Calculated properties

Crystal & Symmetry & Method & Result \\
\hline
MgIn$_2$Te$_4$ (magnesium indium telluride) & No. 31 & r2SCAN+rVV10 & unit cell volume (14 atoms) 492.0 Å³ \\
BeBiPSn & No. 9 & r2SCAN meta-GGA & unit cell volume (16 atoms) 395.7 Å³; volume per atom 24.73 Å³ \\
Ni$_2$OsTa$_3$W$_2$ & No. 99 & DFT (PBE) & unit cell volume 122.6 Å³; number of atoms in the cell 8 \\
La$_3$N$_4$Y & No. 221 & PET-OMat-S (machine-learned potential) & unit cell volume 142.1 Å³; number of formula units Z 1 \\
C$_3$Sb$_4$ & No. 2 & r2SCAN+rVV10 & unit cell volume 1249 Å³; number of atoms in the cell 56 \\
S (elemental sulfur) & No. 136 & r2SCAN+rVV10 & unit cell volume 91.73 Å³; number of atoms in the cell 4; volume per atom 22.93 Å³ \\
GaInSe$_3$ & No. 194 & DFT (PBEsol) & unit cell volume (10 atoms) 245.3 Å³ \\
Cd$_2$Cl$_6$CsIn & No. 63 & r2SCAN+rVV10 & unit cell volume (40 atoms) 1080 Å³ \\
CuRb$_5$Sb$_2$ & No. 166 & r2SCAN+D3(BJ) & unit cell volume (hexagonal axes, 24 atoms) 930.7 Å³; volume per atom 38.78 Å³ \\
Au$_3$PSe$_4$ & No. 31 & AM05 & unit cell volume (16 atoms) 376.2 Å³ \\
PtB (platinum monoboride) & No. 12 & r2SCAN+rVV10 & unit cell volume (8 atoms) 92.17 Å³ \\
LiNbO$_3$ (lithium metaniobate) & No. 148 & HSE06 hybrid DFT & unit cell volume (hexagonal axes) 357.9 Å³; number of atoms in the cell 30; volume per atom 11.93 Å³ \\